{"compound": "Ag2MgSnS4", "space_group": "P-42m", "system": "Sb_Sn", "method": "hybrid DFT (HSE06)", "donor level (+/0) above Ev [eV]": 1.05, "donor level (+/0) below Ec [eV]": 0.54, "acceptor level (0/−) above Ev [eV]": 1.45, "acceptor level (0/−) below Ec [eV]": 0.14}
{"compound": "AgCu2NbSe4", "space_group": "P-42m", "system": "Se vacancy", "method": "r²SCAN+rVV10 with HSE06 band edges", "remark": "further charges may be stable", "donor level (+/0) above Ev [eV]": 0.31, "donor level (+/0) below Ec [eV]": 1.71, "acceptor level (0/−) above Ev [eV]": 1.75, "acceptor level (0/−) below Ec [eV]": 0.27}